Simulation summary

According to r²SCAN, Li₂Hg₃PbBi₄ (space group P4/mmm, #123) has a volume of the unit cell (Z = 1) of 268.5 Å³. According to LDA, MgGeO₂ (space group I4mm, #107) has a volume of the unit cell of 114.1 Å³, a number of atoms in the cell of 8 and a volume per atom of 14.26 Å³. According to r²SCAN, Ga₂AlAsSe₃ (space group Cm, #8) has a volume of the unit cell (Z = 2) of 344.1 Å³. At the GGA-PBEsol level, BaLaTeS (space group C2/m) shows a volume of the unit cell of 505.5 Å³ and a number of atoms in the cell of 16.